Calculated properties

[DFT-r2SCAN] DyTl3 (Pm-3m, No. 221): volume of the unit cell = 105.0 Å³, number of formula units Z = 1, volume per atom = 26.24 Å³
[DFT-r2SCAN] Ge4Hf5 (P4_12_12, No. 92): unit cell volume (36 atoms) = 668.2 Å³, volume per atom = 18.56 Å³
[SevenNet-l3i5 (machine-learned potential)] CaIn2O6Si (Cc, No. 9): volume of the conventional unit cell = 543.5 Å³, number of atoms in the cell = 40
[DFT-PBEsol] GeLiZn (P4/nmm, No. 129): cell volume V (6 atoms) = 97.86 Å³, volume per atom = 16.31 Å³
[DFT-PBEsol] Pd2Sn2Y (I4/mmm, No. 139): unit cell volume = 214.4 Å³, number of atoms in the cell = 10
[GFN1-xTB (tight binding)] GeSi (Pmma, No. 51): unit-cell volume (4 atoms) = 92.42 Å³
[BEEF-vdW] C15 Al2Ca (Fd-3m, No. 227): unit cell volume (24 atoms) = 509.0 Å³
[Stillinger-Weber (force field)] CdHg4Se4Te (Imm2): unit-cell volume (20 atoms) = 583.6 Å³